First-principles data

formula & symmetry & system & method & remark & magnetic moment [μB per atom] \\
\hline
Ni2Cu3 & Immm & +1% biaxial strain in the (100) plane & AM05 & - & 0.0 \\
tetragonal Ag3Se2 & #113 & - & r2SCAN & - & 0.1 \\
hexagonal YbEuSi4N7 & #186 & - & r2SCAN & - & 0.0 \\
trigonal IrNiBaO6 & #149 & - & r2SCAN+U & - & 0.0 \\
tetragonal AuV & #129 & - & HSE06 & - & 0.5 \\
cubic Al12MgSc3 & #229 & - & r2SCAN & - & 0.0 \\
orthorhombic Ta3AgO8 & #72 & - & HSE06 & - & 0.0 \\
Sr2YMn2GaO7 & Ima2 & - & r2SCAN+U & - & 0.0 \\
rhombohedral SrPuB2O6 & #148 & - & r2SCAN+U & - & 0.4 \\
orthorhombic Nb2BN & #63 & - & PBEsol & - & 0.0 \\
triclinic Sr5BaAs3 & #2 & - & r2SCAN & the magnetic order is undecided & 0.2 \\
hexagonal CuThSi & #187 & - & r2SCAN & - & 0.2 \\